Simulation summary

Mg5Au2 [Ibam] | r2SCAN | unscreened intraband plasma energy: 6.63 eV | smallest principal Drude plasma energy ħω_p: 6.37 eV | lowest volume plasmon energy E_p: 9.80 eV | localized surface plasmon resonance quality factor −ε_1/ε_2 at 633 nm: 0.93 | solar absorptivity of the opaque material: 20 % | luminous transmittance T_lum for a 10 nm thin film: 23 %
Ir2ScSi2 [I4/mmm] | r2SCAN | unscreened intraband plasma energy: 4.51 eV | smallest principal Drude plasma energy ħω_p: 3.94 eV | lowest volume plasmon energy E_p: 19.14 eV | solar absorptivity of the opaque material: 47 % | luminous transmittance T_lum for a 10 nm thin film: 30 % | width of the hyperbolic frequency range: 0.00 eV
CuAl2-type NiTa2 | r2SCAN | unscreened intraband plasma energy: 3.94 eV | smallest principal Drude plasma energy ħω_p: 3.73 eV | lowest volume plasmon energy E_p: 9.02 eV | localized surface plasmon resonance quality factor −ε_1/ε_2 at 633 nm: 0.08 | solar absorptivity of the opaque material: 39 % | luminous transmittance T_lum for a 10 nm thin film: 19 %
IrRuBaP2 [I-4m2] | r2SCAN | unscreened intraband plasma energy: 3.48 eV | smallest principal Drude plasma energy ħω_p: 2.13 eV | lowest volume plasmon energy E_p: 0.92 eV | width of the transparency window above the plasmon: 0.00 eV | solar absorptivity of the opaque material: 57 % | luminous transmittance T_lum for a 10 nm thin film: 34 %
MnFePt6 [P4/mmm] | r2SCAN | unscreened intraband plasma energy: 5.73 eV | smallest principal Drude plasma energy ħω_p: 5.58 eV | localized surface plasmon resonance quality factor −ε_1/ε_2 at 633 nm: 0.31 | solar absorptivity of the opaque material: 33 % | luminous transmittance T_lum for a 10 nm thin film: 15 % | width of the hyperbolic frequency range: 0.00 eV
Au4AgBa2Si3 [P-4m2] | r2SCAN | unscreened intraband plasma energy: 4.29 eV | smallest principal Drude plasma energy ħω_p: 3.30 eV | lowest volume plasmon energy E_p: 11.83 eV | solar absorptivity of the opaque material: 42 % | luminous transmittance T_lum for a 10 nm thin film: 25 % | width of the hyperbolic frequency range: 0.00 eV
YSbTe [I4/mmm] | r²SCAN+rVV10 | unscreened intraband plasma energy: 4.09 eV | smallest principal Drude plasma energy ħω_p: 0.82 eV | lowest volume plasmon energy E_p: 16.00 eV | solar absorptivity of the opaque material: 51 % | luminous transmittance T_lum for a 10 nm thin film: 47 % | width of the hyperbolic frequency range: 0.65 eV
Y2Pd2Pb [P4/mbm] | r2SCAN | unscreened intraband plasma energy: 4.28 eV | smallest principal Drude plasma energy ħω_p: 3.53 eV | solar absorptivity of the opaque material: 42 % | luminous transmittance T_lum for a 10 nm thin film: 25 % | average interband dielectric loss factor ε″ over the 800–2500 nm band: 33
IrLa2Te [R3m] | r²SCAN+rVV10 | unscreened intraband plasma energy: 2.70 eV | lowest volume plasmon energy E_p: 12.71 eV | solar absorptivity of the opaque material: 61 % | luminous transmittance T_lum for a 10 nm thin film: 35 % | width of the hyperbolic frequency range: 0.00 eV | average interband dielectric loss factor ε″ over the 800–2500 nm band: 9.3
AuCuCa [P-6m2] | r2SCAN | unscreened intraband plasma energy: 5.91 eV | smallest principal Drude plasma energy ħω_p: 4.79 eV | lowest volume plasmon energy E_p: 7.64 eV | localized surface plasmon resonance quality factor −ε_1/ε_2 at 633 nm: 0.99 | solar absorptivity of the opaque material: 37 %
CuPd2Ni [P4/mmm] | r2SCAN | unscreened intraband plasma energy: 6.24 eV | localized surface plasmon resonance quality factor −ε_1/ε_2 at 633 nm: 0.69 | solar absorptivity of the opaque material: 30 % | luminous transmittance T_lum for a 10 nm thin film: 25 % | width of the hyperbolic frequency range: 0.00 eV | average interband dielectric loss factor ε″ over the 800–2500 nm band: 37
SnPd3Ba [Imma] | r2SCAN | unscreened intraband plasma energy: 3.34 eV | lowest volume plasmon energy E_p: 10.09 eV | solar absorptivity of the opaque material: 46 % | luminous transmittance T_lum for a 10 nm thin film: 27 % | width of the hyperbolic frequency range: 0.00 eV | average interband dielectric loss factor ε″ over the 800–2500 nm band: 22
Au4Si [C222_1] | r2SCAN | unscreened intraband plasma energy: 2.85 eV | smallest principal Drude plasma energy ħω_p: 2.53 eV | localized surface plasmon resonance quality factor −ε_1/ε_2 at 633 nm: 0.25 | solar absorptivity of the opaque material: 38 % | luminous transmittance T_lum for a 10 nm thin film: 18 % | width of the hyperbolic frequency range: 0.00 eV
Sn2Mg6N [Fm-3m] | r2SCAN | unscreened intraband plasma energy: 3.49 eV | lowest volume plasmon energy E_p: 13.19 eV | solar absorptivity of the opaque material: 44 % | luminous transmittance T_lum for a 10 nm thin film: 14 % | average interband dielectric loss factor ε″ over the 800–2500 nm band: 13
Ga5Pd2La [Immm] | r2SCAN | unscreened intraband plasma energy: 5.11 eV | smallest principal Drude plasma energy ħω_p: 4.36 eV | lowest volume plasmon energy E_p: 13.53 eV | localized surface plasmon resonance quality factor −ε_1/ε_2 at 633 nm: 0.13 | solar absorptivity of the opaque material: 37 % | luminous transmittance T_lum for a 10 nm thin film: 19 %
In4Au4Mg3 [Immm] | r2SCAN | unscreened intraband plasma energy: 6.35 eV | smallest principal Drude plasma energy ħω_p: 6.20 eV | lowest volume plasmon energy E_p: 10.78 eV | localized surface plasmon resonance quality factor −ε_1/ε_2 at 633 nm: 1.6 | solar absorptivity of the opaque material: 19 % | luminous transmittance T_lum for a 10 nm thin film: 22 %